* ZnInPS (Pmn2<sub>1</sub>, orthorhombic): r2SCAN meta-GGA clamped-ion permittivity ε<sub>∞</sub> computed with the r2SCAN functional 7.38
* ScCu<sub>3</sub> (I4/mmm, tetragonal): r2SCAN meta-GGA magnetic moment 0.00 μ_B/atom
* ordered AlAs<sub>0.25</sub>P<sub>0.75</sub> (P-4m2, tetragonal): GGA-PBEsol (remark: without LO-TO splitting) top zone-centre optical mode 457 cm⁻¹
* ZrSeTe (P3m1, trigonal), atomically thin sheet, 1 layer thick: PBE+D3(BJ) cleavage energy E<sub>cl</sub> 0.49 J/m^2
* LiGaVO<sub>4</sub> (C2, monoclinic): r2SCAN meta-GGA mass density 4.48 g cm⁻³, cohesion energy 5.26 eV per atom
* YLaSiGeO<sub>7</sub> (P1, triclinic): r2SCAN meta-GGA m<sub>e</sub>* 0.51 m_0
* RuBi4I2 (I4/m): r2SCAN+rVV10 vertical energy spacing from the valence band edge to the next band below 0.64 eV, minimum energy separation to the next conduction band for states near the CBM 0.00 eV, closest approach in energy of the top valence band to the next lower band around the VBM 0.14 eV, max(⟨m<sub>e</sub>*⟩, ⟨m<sub>h</sub>*⟩) 3.46 m_0, contrast in directionality between electrons and holes 8.4
* PtZnAl (F-43m, cubic): r2SCAN meta-GGA width of the photon-energy range with indefinite permittivity 0.00 eV, chroma C* 12, L* value 93, color coordinate a* -1, colour coordinate b* 12, lowest principal plasma energy 8.18 eV
* Ag<sub>2</sub>YBiS<sub>4</sub> (R-3m, rhombohedral): GGA-PBE hole density-of-states effective mass 3.949 m_0, vertical energy spacing from the valence band edge to the next band below 0.64 eV
* GaBP2 (P-4m2): PBE0@PBE theoretical electronic band gap 1.68 eV
* RaAc<sub>2</sub>Te<sub>3</sub>S<sub>3</sub> (Pmmn, orthorhombic), wavelength: 1064, thickness: 10: r2SCAN meta-GGA color coordinate a* -6, colour coordinate b* 55, chroma C* 55, flat-surface solar absorptance 42 %, T<sub>vis</sub> (daylight, 10 nm thick film) 89 %, width of the photon-energy range with indefinite permittivity 2.22 eV
* TiWN (I4<sub>1</sub>md, tetragonal): r2SCAN meta-GGA wavenumber of the lowest-lying optical phonon at the Brillouin zone centre (negative if imaginary) 120.6 cm⁻¹